DFT results

Compound & Space group & System & Method & Average lattice thermal conductivity at room temperature for a grain size of 20 nm (BTE, r2SCAN, atomic mass of one element modified) [W/mK] \\
\hline
Sc₂SeS₂ & No. 71 & temperature: 300, grain: 20, mass of: Sc, mass: 167.3 & Boltzmann equation in r2SCAN+rVV10, with Sc's mass set to 167.3 & 2.14 \\
AgZnGaTe₃ (silver zinc gallium telluride) & No. 8 & temperature: 300, grain: 20, mass of: Te, mass: 79.0 & Boltzmann equation in r2SCAN+rVV10, with Te's mass set to 79 & 0.98 \\